First-principles data

Q: What does PET-MAD, harmonic, on a structure that the potential relaxed and DFT didn't give for Mg3Au2Al5 (space group C2/c)?
A: The upper edge divided by lower edge of the lowest-frequency gap in the phonon spectrum computed with a machine-learning force field (1 without a gap) is 1, the zero-point vibrational energy (ZPVE) from a machine-learning interatomic potential is 39.2 meV/atom and the vibrational contribution to the entropy at T = 298 K (ML potential) is 293 J/(mol K).